Ga3AlAs4 in P-4m2 by r²SCAN+D3(BJ) → cell volume V 179.8 Å³, number of atoms in the cell 8, volume per atom 22.48 Å³
tetragonal MgLa2CoAu in P4/mmm by r2SCAN → cell volume (5 atoms) 129.2 Å³
cubic NbAl in Fd-3m by PBE → volume of the unit cell 269.6 Å³, number of formula units Z 8
rhombohedral Ba2SbBr in R-3m by SevenNet-l3i5 (machine-learned potential) → unit cell volume (hexagonal axes, Z = 3) 495.3 Å³
alpha-Li3Sb by PBEsol → unit cell volume 155.3 Å³, number of formula units Z 2
rhombohedral LaPtNiGa in R3m by HSE06 → volume of the unit cell (hexagonal axes) 236.6 Å³, number of atoms in the cell 12
rhombohedral Rb2SCl3I3 in R3m by PBEsol → volume of the conventional unit cell (hexagonal axes) 902.8 Å³, number of formula units Z 3, volume per atom 33.44 Å³
orthorhombic Ba3Sr5Ca2Zn2 in Imm2 by HSE06 → volume of the unit cell (24 atoms) 1150 Å³, volume per atom 47.94 Å³